First-principles data

Calculations on ZrSi2 (Pnma) with r²SCAN yield a max. phonon frequency of 401 cm-1, an average phonon frequency of 253 cm-1, a ΘD from the first moment of the phonon DOS of 486 K, a width of the widest forbidden frequency range between phonon bands of 17 cm-1, an energy of zero-point lattice vibrations of 47.1 meV atom⁻¹ and a constant-volume specific heat (Cv, 298 K) of 0.444 J/(g K). In the lab, ZrSi2 (Cmcm) shows a Debye temperature of 678 K.